RPBE run on Rh1 Ru1 Sc1 Te2 Zr1(11-20) in R3m finished: adsorption energy of atomic oxygen at the GGA-RPBE level = -0.87 eV, adsorption energy of OH calculated with the RPBE functional = -1.07 eV, DFT-RPBE adsorption energy of atomic oxygen minus that of OH = 0.20 eV
RPBE run on As1 Cu3 Se1 Te3(0001) in R3m finished: adsorption energy of atomic oxygen at the GGA-RPBE level = 1.51 eV
RPBE run on Au3 Na1 Ni2 Pt4(0001) in R-3m, slab: large finished: adsorption energy of atomic oxygen at the GGA-RPBE level = 2.16 eV, adsorption energy of OOH calculated with the RPBE functional = 3.89 eV, DFT-RPBE adsorption energy of atomic oxygen minus that of OOH = -1.72 eV